DFT results

Compound, Space group, Functional, Remark, Result
CrS₂, "I4̄2d, #122", TPSS, -, total spin moment 2.00 μB per formula unit
Cr₂Si₂Yb, "I4/mmm, #139", r²SCAN, -, net magnetic moment 0.32 μB/formula unit
VCrIr6, P4/mmm, LDA, another spin order may be lower, magnetic moment 1.21 μB/formula unit
ScZr, P-6m2, PBEsol, -, total magnetic moment 0.00 μB per formula unit
Mo₇SnW₂₄, "Fm3̄m, #225", r²SCAN, -, total magnetic moment 0.00 μB per formula unit
Cl₅H₄N, "Imm2, #44", r2SCAN+D4, -, magnetic moment per formula unit 0.00 μB
CdI2-type Cl₂Fe, -, LDA, -, total magnetic moment 0.00 μB per formula unit
Ho2MgTiO6, P21, r²SCAN, 4f moments left out, magnetic moment 0.00 μB per formula unit
TiMoOBr7, Fmm2, PBE, -, total spin moment per formula unit 1.0 μB
YZnAsO, P4/nmm, HSE06, -, net magnetic moment 0.00 μB/formula unit
HfRh₂, "Cmmm, #65", r²SCAN, -, net magnetic moment 0.00 μB/formula unit
SrSc6Hf7N14, R-3, r²SCAN, -, magnetic moment 0.00 μB per formula unit
CdI2-type I₂V, "P3̄m1, #164", r2SCAN+rVV10, other calculations of this phase find no net moment, total magnetic moment 3.0 μB/formula unit
Ag2ZnTeI2, Pmn21, r2SCAN+rVV10, -, total spin moment 0.00 μB/formula unit
ClMn₁₅S₁₅Tl, "R3m, #160", HSE06, -, total spin moment 5.00 μB per formula unit
AlMn, "Pm3̄m, #221", r2SCAN+SOC, another spin order may be lower, total magnetic moment 3.32 μB/formula unit